crystal	space group	theory	bare plasma frequency ωpl [eV]	root-mean-square Fermi velocity [×10⁵ m/s]	ρ·λ [×10⁻¹⁶ Ω m²]	lowest Drude plasma frequency [eV]	ωp,max [eV]	ρλ along the most favorable axis [×10⁻¹⁶ Ω m²]
barium aluminum silicide (BaAl2Si2)	P-3m1, no. 164	DFT (r2SCAN)	1.31	3.83	116	0.82	1.50	92.3